Computed values

Within r2SCAN, SrNiNpS3 [Cmcm, orthorhombic] is found to have a quadrupole coupling size (Ni) of 9.31 MHz and a highest NQR line (Ni) of 4.66 MHz.